{"formula": "YbPS₄", "sg": "I4₁/acd, tetragonal", "xc": "r2SCAN", "first-neighbor distance r(P–S) [angstrom]": 2.03, "first-neighbor distance r(Yb–S) [angstrom]": 2.80}
{"formula": "Bi₂PrO₄Br", "sg": "P4/mmm, tetragonal", "xc": "r2SCAN", "first-neighbor distance r(Bi–O) [angstrom]": 2.25, "first-neighbor distance r(Pr–O) [angstrom]": 2.48, "first-neighbor distance r(Bi–Br) [angstrom]": 3.52}
{"formula": "PuRhAgO₆", "sg": "C2/c, monoclinic", "xc": "r2SCAN", "first-neighbor distance r(Pu–O) [angstrom]": 1.96, "first-neighbor distance r(Rh–O) [angstrom]": 1.98, "first-neighbor distance r(Ag–O) [angstrom]": 2.18}
{"formula": "OsFr₃F₇", "sg": "P4/mbm, tetragonal", "xc": "r2SCAN", "first-neighbor distance r(Os–F) [angstrom]": 1.94, "first-neighbor distance r(Fr–F) [angstrom]": 3.04}